Computed values

DFT (r2SCAN) gives WPd4Ag (Pmmm) an energy above hull of 33 meV/atom, a cohesive energy of 4.60 eV/atom, a states at Fermi level of 0.50 per eV per atom, an unenhanced Sommerfeld coefficient of 7.02 mJ/(mol K²), a density of 13.02 g/cm³ and a formation energy with spin-orbit coupling of -0.050 eV/atom.
r2SCAN, harmonic, at constant volume predicts that Zr5Pt3 (P6_3/mcm) has a harmonic heat capacity at 298 K by r2SCAN of 193.6 J/(mol K).
DFT (r2SCAN) predicts that LiAlB14 (Imma) has an isochoric heat capacity (50 K) of 8 J/(mol K), an isochoric heat capacity (100 K) of 34 J/(mol K), an isochoric heat capacity (200 K) of 112 J/(mol K), an isochoric heat capacity (298 K) of 194 J/(mol K), an isochoric heat capacity (600 K) of 322 J/(mol K) and an isochoric heat capacity (1000 K) of 368 J/(mol K).
r2SCAN+rVV10 gives K3NpSn2Te6 (C2/m) a cohesive energy of 3.37 eV/atom, a states at Fermi level of 0.36 per eV per atom, an unenhanced Sommerfeld coefficient of 10.3 mJ/(mol K²), a density of 5.27 g/cm³ and a formation energy with spin-orbit coupling of -0.894 eV/atom.
DFT (r2SCAN) predicts that BaAgAl2 (R-3m) has an energy above hull of 62 meV/atom, a cohesive energy of 3.26 eV/atom, a states at Fermi level of 0.43 per eV per atom, an unenhanced Sommerfeld coefficient of 4.04 mJ/(mol K²) and a density of 4.59 g/cm³.
r2SCAN+rVV10 gives Li2HgBr4 (I-4) an isochoric heat capacity (50 K) of 81.9 J/(mol K), an isochoric heat capacity (100 K) of 119.0 J/(mol K), an isochoric heat capacity (200 K) of 152.6 J/(mol K), an isochoric heat capacity (298 K) of 163.1 J/(mol K), an isochoric heat capacity (600 K) of 171.5 J/(mol K) and an isochoric heat capacity (1000 K) of 173.6 J/(mol K).
DFT (r2SCAN) gives Mg2Al3Si2 (C2/m) an energy above hull of 134 meV/atom, a cohesive energy of 3.31 eV/atom, a states at Fermi level of 0.30 per eV per atom, an unenhanced Sommerfeld coefficient of 5.04 mJ/(mol K²) and a density of 2.51 g/cm³.
PBEsol+DMFT gives HfTiSi (P4/nmm) an electronic heat capacity coefficient γ of 7.404 mJ/(mol K²).
PBEsol+DMFT predicts that Ni7Si (Fm-3m) (+1.2% [111] uniaxial strain) has an electronic heat capacity coefficient γ of 67.584 mJ/(mol K²).
DFT (r2SCAN) predicts that Na5Pr4Ge4O16F (I-4) has an isochoric heat capacity (50 K) of 120 J/(mol K), an isochoric heat capacity (100 K) of 306 J/(mol K), an isochoric heat capacity (200 K) of 504 J/(mol K), an isochoric heat capacity (298 K) of 597 J/(mol K), an isochoric heat capacity (600 K) of 699 J/(mol K) and an isochoric heat capacity (1000 K) of 729 J/(mol K).
DFT (r2SCAN) gives Ca2Fe12P7 (Pm) an energy above hull of 26 meV/atom, a cohesive energy of 4.47 eV/atom, a states at Fermi level of 0.37 per eV per atom, an unenhanced Sommerfeld coefficient of 18.5 mJ/(mol K²) and a density of 5.89 g/cm³.
PBEsol+DMFT predicts that TiRu2Ni (P4/mmm) (fixed WRu2Ni cell) has an electronic heat capacity coefficient γ of 12.440 mJ/(mol K²).
PBEsol+DMFT gives Tl2CuCl2Br2 (I4/mmm) an electronic heat capacity coefficient γ of 16.065 mJ/(mol K²).
PBEsol+DMFT gives Ni2W2S3Se5 (P3m1) (fixed Sn2W2S3Se5 cell) an electronic heat capacity coefficient γ of 11.05 mJ/(mol K²).
PBEsol+DMFT gives SmCoSi (P4/nmm) an electronic heat capacity coefficient γ of 7.632 mJ/(mol K²).
DFT (r2SCAN) gives Hf6PdC4 (Cmcm) an energy above hull of 2 meV/atom, a cohesive energy of 7.57 eV/atom, a states at Fermi level of 0.27 per eV per atom, an unenhanced Sommerfeld coefficient of 7.2 mJ/(mol K²), a density of 12.71 g/cm³ and a formation energy with spin-orbit coupling of -0.958 eV/atom.
DFT (r2SCAN) predicts that GdY2Rh2PdTl3 (Amm2) has an energy above hull of 0.0 meV/atom, a cohesive energy of 4.38 eV/atom, a states at Fermi level of 0.59 per eV per atom, an unenhanced Sommerfeld coefficient of 12.60 mJ/(mol K²), a density of 10.65 g/cm³ and a formation energy with spin-orbit coupling of -0.686 eV/atom.
DFT (r2SCAN) predicts that NbGe (P2_12_12_1) has an energy above hull of 73 meV/atom, a cohesive energy of 5.54 eV/atom, a states at Fermi level of 0.32 per eV per atom, an unenhanced Sommerfeld coefficient of 1.52 mJ/(mol K²) and a density of 8.13 g/cm³.
PBEsol+DMFT predicts that VPd2 (C2/m) has an electronic heat capacity coefficient γ of 8.634 mJ/(mol K²).
r2SCAN+rVV10 predicts that NaSrAg2Te4 (I4mm) has an energy above hull of 9 meV/atom, a cohesive energy of 3.19 eV/atom, a states at Fermi level of 0.20 per eV per atom, an unenhanced Sommerfeld coefficient of 3.84 mJ/(mol K²), a density of 6.24 g/cm³ and a formation energy with spin-orbit coupling of -0.757 eV/atom.
DFT (r2SCAN) predicts that Cr2Ni5Ir (Pbam) has an energy above hull of 29 meV/atom, a cohesive energy of 4.70 eV/atom, a states at Fermi level of 0.94 per eV per atom, an unenhanced Sommerfeld coefficient of 17.68 mJ/(mol K²), a density of 10.63 g/cm³ and a formation energy with spin-orbit coupling of -0.035 eV/atom.
DFT (r2SCAN) gives Ru4Pt3 (I4/mmm) an energy above hull of 1 meV/atom, a cohesive energy of 6.06 eV/atom, a states at Fermi level of 0.75 per eV per atom, an unenhanced Sommerfeld coefficient of 12.39 mJ/(mol K²), a density of 16.45 g/cm³ and a formation energy with spin-orbit coupling of -0.026 eV/atom.
PET-OMat, harmonic, on a structure that the potential relaxed and DFT didn't gives Mg3NiSb (Pbam) a ratio of the lowest phonon gap's upper edge to its lower (1 if there is no gap) by a learned potential of 1, a zero-point energy by a learned potential of 30.9 meV per atom and a vibrational entropy at 298 K by a learned potential of 169.0 J/(mol K).
DFT (r2SCAN) predicts that amorphous W64N36 (remark: a learned potential made the glass) has a vibrational entropy at 300 K of 3.24 k_B per atom and a zero-point energy of 53.2 meV/atom.
DFT (r2SCAN) gives a-Ni0.53Fe0.17Co0.16B0.14 (remark: a learned potential made the glass; some cells are partly ordered) a vibrational entropy at 300 K of 3.30 k_B per atom and a zero-point energy of 43.9 meV/atom.
PBEsol + spin-orbit coupling gives TaSi2 (I4/mmm) an electron phonon coupling lambda of 0.29, a three lowest branches share of lambda of 40 %, a superconducting temperature of 0.00 K, a superconducting temperature anisotropic of 0.00 K, a Sommerfeld coefficient with phonon enhancement of 2.5 mJ/(K² mol of formula units) and a states of both spins at Fermi level of 0.27 per eV per atom. When TaSi2 (P6222) is measured, the superconducting temperature is 0.353 K and the Sommerfeld coefficient is 3.21 mJ/(mol K²) (low-temperature specific heat).
r2SCAN+rVV10 gives SiSeS (P2_1/c) an isochoric heat capacity (50 K) of 18.9 J/(mol K), an isochoric heat capacity (100 K) of 35.4 J/(mol K), an isochoric heat capacity (200 K) of 54.3 J/(mol K), an isochoric heat capacity (298 K) of 63.3 J/(mol K), an isochoric heat capacity (600 K) of 71.4 J/(mol K) and an isochoric heat capacity (1000 K) of 73.5 J/(mol K).
PBEsol+DMFT gives HfRh2Zn (Pmmm) an electronic heat capacity coefficient γ of 3.164 mJ/(mol K²).
PBEsol+DMFT gives VB3 (R-3m) an electronic heat capacity coefficient γ of 3.736 mJ/(mol K²).
PBEsol+DMFT predicts that TiCo3 (I4/mmm) has an electronic heat capacity coefficient γ of 26.136 mJ/(mol K²).
PBEsol+DMFT predicts that Zr3V3C5N (P4/mmm) has an electronic heat capacity coefficient γ of 40.00 mJ/(mol K²).
r2SCAN, harmonic predicts that Ca2ZrO4 (Pbam) has a ratio of the lowest phonon gap's upper edge to its lower (1 if there is no gap) by r2SCAN of 1, a zero-point energy by r2SCAN of 61.1 meV per atom and a vibrational entropy at 298 K by r2SCAN of 133.0 J/(mol K).